{"compound": "ZrTi2Pd5", "space_group": "Imm2", "method": "r2SCAN+D3(BJ)", "formation energy [eV per atom]": -0.7}
{"compound": "RbZnCrF6", "space_group": "P312", "method": "LDA", "remark": "doubtful: it includes the strain energy of another functional's geometry", "formation energy [eV per atom]": -2.7}
{"compound": "Ce4AmN5", "space_group": "I4/mmm", "method": "r2SCAN", "formation energy [eV per atom]": -1.6}
{"compound": "Zr2In", "space_group": "P6_3/mmc", "method": "r2SCAN", "formation energy [eV per atom]": -0.4}
{"compound": "NiAg2CuSn4", "space_group": "C2/m", "method": "PBEsol", "formation energy [eV per atom]": -0.1}
{"compound": "Ta2MoO6", "space_group": "P4_2/mnm", "method": "r2SCAN+U", "formation energy [eV per atom]": -2.8}
{"compound": "BaZnPbGa2", "space_group": "Imm2", "method": "PBEsol+D3(BJ)", "formation energy [eV per atom]": -0.4}
{"compound": "Ba5Co4MnO14", "space_group": "P2_1", "method": "r2SCAN+U", "formation energy [eV per atom]": -2.1}
{"compound": "SrY2Te4", "space_group": "P2/m", "method": "r2SCAN", "formation energy [eV per atom]": -1.8}
{"compound": "Sr7PoBr12", "space_group": "R-3", "method": "r2SCAN+rVV10", "formation energy [eV per atom]": -2.3}
{"compound": "AuInSn", "space_group": "Ima2", "method": "r2SCAN+rVV10", "formation energy [eV per atom]": -0.1}
{"compound": "VTiCN", "space_group": "P2/m", "method": "PET-OMat-S (machine-learned potential)", "formation energy [eV per atom]": -1.1}
{"compound": "Ca3Al4Si6", "space_group": "P-3m1", "method": "r2SCAN", "formation energy [eV per atom]": -0.4}
{"compound": "BeIn2I4", "space_group": "P2_1", "method": "r2SCAN+rVV10", "formation energy [eV per atom]": -0.6}
{"compound": "LiNbO3-type ZnGeO3", "space_group": "R3c", "method": "LDA", "remark": "doubtful: it includes the strain energy of another functional's geometry", "formation energy [eV per atom]": -1.9}
{"compound": "ScPt2Zn", "space_group": "Pmmn", "method": "r2SCAN", "formation energy [eV per atom]": -1.0}